Crystal  Space group  System  Method  Result
LaAg2O4  I41/a  +1.5% biaxial strain in the (001) plane  PET-MAD-S 1.6+D3(BJ) (machine-learned potential)  volume 14 Å³ per atom
Pd1 Sb3  Im-3  -  r2SCAN+rVV10  absorption of a small sphere in water (400 to 700 nm) 14 μm²/μm³; absorption of a small sphere in water (700 to 1350 nm) 4.6 μm²/μm³
SrNiO3  P63mc  -  r2SCAN+U + SOC  undoped Seebeck coefficient with scattering by density of states (900 K) 807 μV/K
Hf1 Mn1 Si2 Zr1  C2/m  -  r2SCAN  elastic constant (C46) -0.3 GPa